Within r²SCAN+rVV10, Cs2AsS5 (P-1) is found to have an EFG V_zz (As) of 9.94 ×10²¹ V/m², a (V_xx − V_yy)/V_zz at the As site of 0.27, a size of the As NMR quadrupolar coupling C_Q of 74.7 MHz and a highest ν_NQR(As) of 37.8 MHz.
Within r²SCAN, intermetallic Sc2MgAu4Al (R-3m) is found to have a 3d-projected electron count per Sc site in the occupied bands of 2.0, an occupied Sc 3d band centre relative to E_F of -2.62 eV, a 5d-projected electron count per Au site in the occupied bands of 9.6, an occupied Au 5d band centre relative to E_F of -5.24 eV, a 3p-projected electron count per Al site in the occupied bands of 2.7 and an occupied Al 3p band centre relative to E_F of -3.60 eV.
Within r²SCAN, Heusler LaCu2In is found to have a modulus of rigidity of 24 GPa and an E-modulus of 66 GPa.
Within r²SCAN, Ga3AlO6 (R-3) is found to have a (s11 + s12) at T = 0 K of 1.95 1/TPa, a S13 at 0 K of -0.63 1/TPa and a S33 at 0 K of 2.94 1/TPa.